Within r2SCAN+rVV10, cubic V3Ge(100) grown on α-Ta(100) is found to have an ideal work of separation of 4.93 J/m², a d_min (film–substrate) of 2.66 Å and a work function of V3Ge minus that of Ta of -0.215 eV.